Calculated properties

r²SCAN run on HfRh₂Ir (P4/mmm) finished: Hf 5d electron count per atom (filled states) = 2.9, hafnium 5d band centre (filled states only, Fermi level at zero) = -3.02 eV, Rh 4d electron count per atom (filled states) = 8.2, rhodium 4d band centre (filled states only, Fermi level at zero) = -2.69 eV, Ir 5d electron count per atom (filled states) = 7.9, iridium 5d band centre (filled states only, Fermi level at zero) = -2.87 eV
r2SCAN+rVV10 run on La₄Si₄I₃ (C2/m) finished: I 5p electron count per atom (filled states) = 5.2, iodine 5p band centre (filled states only, Fermi level at zero) = -4.15 eV
r²SCAN run on La₂Ti₂O₇ (Cmc2₁) finished: O 2p electron count per atom (filled states) = 4.8, occupied O 2p band center relative to the valence band maximum = -1.93 eV
r²SCAN run on ordered CaIn₀.₅Ga₀.₅ (Fm-3m) finished: In 5s electron count per atom (filled states) = 1.6, indium 5s band centre (filled states only, Fermi level at zero) = -5.34 eV, In 5p electron count per atom (filled states) = 2.7, indium 5p band centre (filled states only, Fermi level at zero) = -1.50 eV, Ga 4s electron count per atom (filled states) = 1.6, gallium 4s band centre (filled states only, Fermi level at zero) = -5.78 eV
r2SCAN+rVV10 run on C₁₂H₈CdN₁₀S₂ (Aea2) finished: H 1s electron count per atom (filled states) = 0.6, occupied H 1s band center relative to the valence band maximum = -6.49 eV, S 3p electron count per atom (filled states) = 4.3, occupied S 3p band center relative to the valence band maximum = -1.50 eV
r²SCAN run on AgZn₃Ga₁₂ (C2/m) finished: Ga 4p electron count per atom (filled states) = 2.1, gallium 4p band centre (filled states only, Fermi level at zero) = -4.14 eV
r²SCAN run on La2PdPtGe4 (Amm2) finished: Pt 5d electron count per atom (filled states) = 8.9, platinum 5d band centre (filled states only, Fermi level at zero) = -4.05 eV, Ge 4s electron count per atom (filled states) = 1.4, germanium 4s band centre (filled states only, Fermi level at zero) = -8.76 eV, Ge 4p electron count per atom (filled states) = 2.7, germanium 4p band centre (filled states only, Fermi level at zero) = -3.16 eV
r²SCAN run on Sc₂Mg₂Zn (I4/mmm) finished: Sc 3d electron count per atom (filled states) = 2.1, scandium 3d band centre (filled states only, Fermi level at zero) = -1.32 eV, Zn 3d electron count per atom (filled states) = 9.9, zinc 3d band centre (filled states only, Fermi level at zero) = -7.37 eV
r²SCAN run on Ta₄SiC₂ (Cmcm) finished: Ta 5d electron count per atom (filled states) = 4.0, tantalum 5d band centre (filled states only, Fermi level at zero) = -3.76 eV, Si 3p electron count per atom (filled states) = 2.9, silicon 3p band centre (filled states only, Fermi level at zero) = -4.37 eV, C 2p electron count per atom (filled states) = 3.3, carbon 2p band centre (filled states only, Fermi level at zero) = -5.05 eV
r2SCAN+rVV10 run on Ba₄N₂ClF (R-3m) finished: F 2p electron count per atom (filled states) = 5.7, occupied F 2p band center relative to the valence band maximum = -5.74 eV
r²SCAN run on YHfCu₂ (P4/mmm) finished: Y 4d electron count per atom (filled states) = 2.2, yttrium 4d band centre (filled states only, Fermi level at zero) = -2.00 eV, Hf 5d electron count per atom (filled states) = 3.2, hafnium 5d band centre (filled states only, Fermi level at zero) = -2.50 eV, Cu 3d electron count per atom (filled states) = 9.6, copper 3d band centre (filled states only, Fermi level at zero) = -3.57 eV
r2SCAN+rVV10 run on Ti₄GeTe₈ (R3m) finished: Ti 3d electron count per atom (filled states) = 2.8, titanium 3d band centre (filled states only, Fermi level at zero) = -1.83 eV, Ge 4s electron count per atom (filled states) = 1.6, germanium 4s band centre (filled states only, Fermi level at zero) = -9.11 eV, Ge 4p electron count per atom (filled states) = 2.4, Te 5s electron count per atom (filled states) = 1.8